We ran r²SCAN+rVV10 on Ba7Br2Cl12 (P-6, no. 174) (temperature: 300 K) and found that its third- to second-order force ratio F3/F2 in percent at classical thermal displacements is 21, its percentage contribution of four-phonon processes to the scattering of heat-carrying phonons is 22 and its coherences' conductivity κC as a percentage of total lattice thermal conductivity is 49. When SnCdSbAs (I212121, no. 24) (temperature: 600 K) is calculated with r²SCAN+rVV10, the third- to second-order force ratio F3/F2 in percent at classical thermal displacements is 28, the percentage contribution of four-phonon processes to the scattering of heat-carrying phonons is 31 and the coherences' conductivity κC as a percentage of total lattice thermal conductivity is 6. We ran r2SCAN on chalcopyrite Ga2AsP (temperature: 600 K) and found that its third- to second-order force ratio F3/F2 in percent at classical thermal displacements is 23, its percentage contribution of four-phonon processes to the scattering of heat-carrying phonons is 16 and its coherences' conductivity κC as a percentage of total lattice thermal conductivity is 1. When D-type Er2Si2O7 (temperature: 600 K) is calculated with r2SCAN, the third- to second-order force ratio F3/F2 in percent at classical thermal displacements is 19, the percentage contribution of four-phonon processes to the scattering of heat-carrying phonons is 16 and the coherences' conductivity κC as a percentage of total lattice thermal conductivity is 16. When MnCoNd2O6 (P21/c, no. 14) (temperature: 300 K) is calculated with r²SCAN+U, the third- to second-order force ratio F3/F2 in percent at classical thermal displacements is 15, the percentage contribution of four-phonon processes to the scattering of heat-carrying phonons is 4 and the coherences' conductivity κC as a percentage of total lattice thermal conductivity is 7. When BeHgTe2 (Pmc21, no. 26) (temperature: 300 K) is calculated with r²SCAN+rVV10, the third- to second-order force ratio F3/F2 in percent at classical thermal displacements is 22, the percentage contribution of four-phonon processes to the scattering of heat-carrying phonons is 22 and the coherences' conductivity κC as a percentage of total lattice thermal conductivity is 3. We ran r²SCAN+rVV10 on AgLaBaSe2S (Cmcm, no. 63) (temperature: 300 K) and found that its third- to second-order force ratio F3/F2 in percent at classical thermal displacements is 21, its percentage contribution of four-phonon processes to the scattering of heat-carrying phonons is 11 and its coherences' conductivity κC as a percentage of total lattice thermal conductivity is 5. We ran r²SCAN+rVV10 on GeSi2Se6 (C2/c, no. 15) (temperature: 300 K) and found that its third- to second-order force ratio F3/F2 in percent at classical thermal displacements is 17, its percentage contribution of four-phonon processes to the scattering of heat-carrying phonons is 13 and its coherences' conductivity κC as a percentage of total lattice thermal conductivity is 8. When Mo2MgO4 (Fd-3m, no. 227) (temperature: 300 K) is calculated with r²SCAN+U, the third- to second-order force ratio F3/F2 in percent at classical thermal displacements is 17, the percentage contribution of four-phonon processes to the scattering of heat-carrying phonons is 20 and the coherences' conductivity κC as a percentage of total lattice thermal conductivity is 2. We ran r²SCAN+rVV10 on ZnCaSrSbP (Cmc21, no. 36) (temperature: 600 K) and found that its third- to second-order force ratio F3/F2 in percent at classical thermal displacements is 27, its percentage contribution of four-phonon processes to the scattering of heat-carrying phonons is 16 and its coherences' conductivity κC as a percentage of total lattice thermal conductivity is 17. We ran r²SCAN+rVV10 on defect chalcopyrite In2HgTe4 (temperature: 300 K) and found that its third- to second-order force ratio F3/F2 in percent at classical thermal displacements is 21, its percentage contribution of four-phonon processes to the scattering of heat-carrying phonons is 17 and its coherences' conductivity κC as a percentage of total lattice thermal conductivity is 3. When CrCoO4 (Cmcm, no. 63) (temperature: 300 K) is calculated with r²SCAN+U, the third- to second-order force ratio F3/F2 in percent at classical thermal displacements is 14, the percentage contribution of four-phonon processes to the scattering of heat-carrying phonons is 6 and the coherences' conductivity κC as a percentage of total lattice thermal conductivity is 3. We ran r²SCAN+rVV10 on InSbSe (Pm, no. 6) (temperature: 300 K) and found that its third- to second-order force ratio F3/F2 in percent at classical thermal displacements is 19, its percentage contribution of four-phonon processes to the scattering of heat-carrying phonons is 13 and its coherences' conductivity κC as a percentage of total lattice thermal conductivity is 1. We ran r2SCAN on Sm2O2Te (I4/mmm) (at 300 K) and found that its third- to second-order force ratio F3/F2 in percent at classical thermal displacements is 15, its percentage contribution of four-phonon processes to the scattering of heat-carrying phonons is 12 and its coherences' conductivity κC as a percentage of total lattice thermal conductivity is 2. When Ca3SeS2 (P-3m1) (at 600 K) is calculated with r2SCAN, the third- to second-order force ratio F3/F2 in percent at classical thermal displacements is 26, the percentage contribution of four-phonon processes to the scattering of heat-carrying phonons is 19 and the coherences' conductivity κC as a percentage of total lattice thermal conductivity is 5. When Ge2SeS (P21/m, no. 11) (temperature: 600 K) is calculated with r²SCAN+rVV10, the third- to second-order force ratio F3/F2 in percent at classical thermal displacements is 27, the percentage contribution of four-phonon processes to the scattering of heat-carrying phonons is 17 and the coherences' conductivity κC as a percentage of total lattice thermal conductivity is 7.